DFT results

formula	symmetry	theory	result
Y₂Pt₃AgSi₄	P4̄m2	DFT-r2SCAN	computed E_g (with SOC) 0.00 eV
BaSrCa2Pd	P4/mmm	DFT-r2SCAN	B_0 22 GPa